Computed values

According to r2SCAN+U, Cu3MoO4 (P-1) has a net moment per formula unit of 0.00 μB.

At the DFT (r2SCAN) level, Lu3ZrN4 (C2/m, monoclinic) shows a net moment per formula unit of 0.00 μB.

According to DFT (r2SCAN), Ce2HfN3 (P-3m1, trigonal) has a net moment per formula unit of 0.00 μB.

According to BEEF-vdW, RuAgCu2 (P3m1, trigonal) (remark: doubtful) has a net moment per formula unit of 0.46 μB.